- VSiO9P2 in P4/ncc: r2SCAN+U main component V_zz of the EFG tensor at P -5.86 ×10²¹ V/m², electric field gradient asymmetry η at the phosphorus nucleus 0.73
- Y5MgCu4 in P4/mmm: r2SCAN meta-GGA main component V_zz of the EFG tensor at Mg -0.54 ×10²¹ V/m², electric field gradient asymmetry η at the magnesium nucleus 0.00, unsigned quadrupole coupling constant (QCC) of Mg 2.58 MHz, highest NQR transition frequency for Mg 0.773 MHz
- Mn2WV in P4/mmm: r2SCAN meta-GGA main component V_zz of the EFG tensor at V -0.15 ×10²¹ V/m², electric field gradient asymmetry η at the vanadium nucleus 0.00, unsigned quadrupole coupling constant (QCC) of V 0.188 MHz, highest NQR transition frequency for V 0.040 MHz, main component V_zz of the EFG tensor at W 5.59 ×10²¹ V/m², electric field gradient asymmetry η at the tungsten nucleus 0.00
- margarosanite (PbCa2Si3O9): r2SCAN meta-GGA main component V_zz of the EFG tensor at Pb -21.5 ×10²¹ V/m², electric field gradient asymmetry η at the lead nucleus 0.85
- Al4ZnNi2Zr in I4/mmm: r2SCAN meta-GGA main component V_zz of the EFG tensor at Zr 0.44 ×10²¹ V/m², electric field gradient asymmetry η at the zirconium nucleus 0.00, unsigned quadrupole coupling constant (QCC) of Zr 1.86 MHz, highest NQR transition frequency for Zr 0.557 MHz, main component V_zz of the EFG tensor at Ni -2.23 ×10²¹ V/m², electric field gradient asymmetry η at the nickel nucleus 0.00
- AlAgY in Pnma: r2SCAN meta-GGA main component V_zz of the EFG tensor at Y -2.89 ×10²¹ V/m², electric field gradient asymmetry η at the yttrium nucleus 0.81, main component V_zz of the EFG tensor at Ag 5.77 ×10²¹ V/m², electric field gradient asymmetry η at the silver nucleus 0.20, main component V_zz of the EFG tensor at Al 2.02 ×10²¹ V/m², electric field gradient asymmetry η at the aluminum nucleus 0.08
- BaPd2Si in Pmmn: r2SCAN meta-GGA main component V_zz of the EFG tensor at Ba -16.7 ×10²¹ V/m², electric field gradient asymmetry η at the barium nucleus 0.09, unsigned quadrupole coupling constant (QCC) of Ba 95.2 MHz, highest NQR transition frequency for Ba 47.7 MHz, main component V_zz of the EFG tensor at Pd 13.6 ×10²¹ V/m², electric field gradient asymmetry η at the palladium nucleus 0.17
- Pb2KRb2F7 in C2/m: r2SCAN meta-GGA main component V_zz of the EFG tensor at Rb -6.09 ×10²¹ V/m², electric field gradient asymmetry η at the rubidium nucleus 1, unsigned quadrupole coupling constant (QCC) of Rb 19.7 MHz, highest NQR transition frequency for Rb 11.3 MHz, main component V_zz of the EFG tensor at K -2.90 ×10²¹ V/m², electric field gradient asymmetry η at the potassium nucleus 0.26
- SnFeLaCaO6 in Pc: r2SCAN+U main component V_zz of the EFG tensor at Ca -2.32 ×10²¹ V/m², electric field gradient asymmetry η at the calcium nucleus 0.10, unsigned quadrupole coupling constant (QCC) of Ca 2.29 MHz, highest NQR transition frequency for Ca 0.489 MHz, main component V_zz of the EFG tensor at La -12.3 ×10²¹ V/m², electric field gradient asymmetry η at the lanthanum nucleus 0.31
- Ga5Zn8Ag in I-4: r2SCAN meta-GGA main component V_zz of the EFG tensor at Ag 2.47 ×10²¹ V/m², electric field gradient asymmetry η at the silver nucleus 0.00
- K4CuAuSb2 in C2/m: r2SCAN+rVV10 main component V_zz of the EFG tensor at K -0.81 ×10²¹ V/m², electric field gradient asymmetry η at the potassium nucleus 0.10, unsigned quadrupole coupling constant (QCC) of K 1.18 MHz, highest NQR transition frequency for K 0.593 MHz, main component V_zz of the EFG tensor at Cu -7.78 ×10²¹ V/m², electric field gradient asymmetry η at the copper nucleus 0.04
- ZnTl2GeTe4 in I-42m: r2SCAN+rVV10 main component V_zz of the EFG tensor at Tl -3.90 ×10²¹ V/m², electric field gradient asymmetry η at the thallium nucleus 0.38, main component V_zz of the EFG tensor at Zn -0.57 ×10²¹ V/m², electric field gradient asymmetry η at the zinc nucleus 0.00, unsigned quadrupole coupling constant (QCC) of Zn 1.68 MHz, highest NQR transition frequency for Zn 0.504 MHz
- AgK2RbF4 in Cmcm: r2SCAN meta-GGA main component V_zz of the EFG tensor at Rb -2.38 ×10²¹ V/m², electric field gradient asymmetry η at the rubidium nucleus 0.61, unsigned quadrupole coupling constant (QCC) of Rb 7.69 MHz, highest NQR transition frequency for Rb 4.08 MHz, main component V_zz of the EFG tensor at K 1.67 ×10²¹ V/m², electric field gradient asymmetry η at the potassium nucleus 0.11
- Zr5CuSn3 in P63/mcm: r2SCAN meta-GGA main component V_zz of the EFG tensor at Cu 0.54 ×10²¹ V/m², electric field gradient asymmetry η at the copper nucleus 0.00, unsigned quadrupole coupling constant (QCC) of Cu 2.85 MHz, highest NQR transition frequency for Cu 1.43 MHz, main component V_zz of the EFG tensor at Sn 8.47 ×10²¹ V/m², electric field gradient asymmetry η at the tin nucleus 0.83
- GaBiCl4 in C2/c: r2SCAN+rVV10 main component V_zz of the EFG tensor at Ga -1.38 ×10²¹ V/m², electric field gradient asymmetry η at the gallium nucleus 0.86, unsigned quadrupole coupling constant (QCC) of Ga 5.70 MHz, highest NQR transition frequency for Ga 3.18 MHz, main component V_zz of the EFG tensor at Bi -6.03 ×10²¹ V/m², electric field gradient asymmetry η at the bismuth nucleus 0.82
- PdGeS3 in Cmc2_1: r2SCAN+rVV10 main component V_zz of the EFG tensor at Ge -1.27 ×10²¹ V/m², electric field gradient asymmetry η at the germanium nucleus 0.56, unsigned quadrupole coupling constant (QCC) of Ge 6.03 MHz, highest NQR transition frequency for Ge 0.978 MHz
- CdTe in P6_422: r2SCAN+rVV10 main component V_zz of the EFG tensor at Cd 7.88 ×10²¹ V/m², electric field gradient asymmetry η at the cadmium nucleus 0.38, main component V_zz of the EFG tensor at Te -12.1 ×10²¹ V/m², electric field gradient asymmetry η at the tellurium nucleus 0.62
- Zr3YN4 in Pm-3m: r2SCAN meta-GGA main component V_zz of the EFG tensor at Y 0.00 ×10²¹ V/m², main component V_zz of the EFG tensor at Zr 0.39 ×10²¹ V/m², electric field gradient asymmetry η at the zirconium nucleus 0.00, unsigned quadrupole coupling constant (QCC) of Zr 1.65 MHz, highest NQR transition frequency for Zr 0.494 MHz
- La2MgRuC in P4/mmm: r2SCAN meta-GGA main component V_zz of the EFG tensor at C -3.82 ×10²¹ V/m², electric field gradient asymmetry η at the carbon nucleus 0.00
- Zn4AsNBr2 in I-4: r2SCAN meta-GGA main component V_zz of the EFG tensor at Zn -16.0 ×10²¹ V/m², electric field gradient asymmetry η at the zinc nucleus 0.32, unsigned quadrupole coupling constant (QCC) of Zn 47.1 MHz, highest NQR transition frequency for Zn 13.9 MHz, main component V_zz of the EFG tensor at As 2.09 ×10²¹ V/m², electric field gradient asymmetry η at the arsenic nucleus 0.00
- VTa2B6 in P6/mmm: r2SCAN meta-GGA main component V_zz of the EFG tensor at Ta 11.1 ×10²¹ V/m², electric field gradient asymmetry η at the tantalum nucleus 0.00, unsigned quadrupole coupling constant (QCC) of Ta 853 MHz, highest NQR transition frequency for Ta 183 MHz, main component V_zz of the EFG tensor at V -1.12 ×10²¹ V/m², electric field gradient asymmetry η at the vanadium nucleus 0.00
- NbCa2N3 in Cmc2_1: r2SCAN meta-GGA main component V_zz of the EFG tensor at Ca -0.151 ×10²¹ V/m², electric field gradient asymmetry η at the calcium nucleus 0.62, unsigned quadrupole coupling constant (QCC) of Ca 0.149 MHz, highest NQR transition frequency for Ca 0.031 MHz, main component V_zz of the EFG tensor at Nb 12.0 ×10²¹ V/m², electric field gradient asymmetry η at the niobium nucleus 0.14
- Ga4Au3PtSr2 in P-4m2: r2SCAN meta-GGA main component V_zz of the EFG tensor at Sr 0.92 ×10²¹ V/m², electric field gradient asymmetry η at the strontium nucleus 0.31, unsigned quadrupole coupling constant (QCC) of Sr 6.82 MHz, highest NQR transition frequency for Sr 1.13 MHz
- double perovskite TiMgGd2O6: r2SCAN meta-GGA main component V_zz of the EFG tensor at Gd -14.6 ×10²¹ V/m², electric field gradient asymmetry η at the gadolinium nucleus 0.28, unsigned quadrupole coupling constant (QCC) of Gd 447 MHz, highest NQR transition frequency for Gd 226 MHz, main component V_zz of the EFG tensor at Mg 0.29 ×10²¹ V/m², electric field gradient asymmetry η at the magnesium nucleus 0.66